First-principles data

At the r2SCAN level, a configurationally random alloy of LaₓBi₁₋ₓVO₄ (x = 0.375) (I4₁/amd) shows a ΔH_mix of 3.1 meV atom⁻¹, a ΔH_mix/[x(1 − x)] of 0.079 eV per shared site, a ρ_calc of 5.62 g/cm³ and a volume in excess of the Vegard's law prediction of 0.1 %.

At the r2SCAN level, CsZr2(PO4)3 (R-3c) (at 300 K) shows an upper cut-off frequency enclosing 50% of the integrated spectral thermal conductivity κ(ω) of 78 1/cm and an upper cut-off frequency enclosing 90% of the integrated spectral thermal conductivity κ(ω) of 236 1/cm.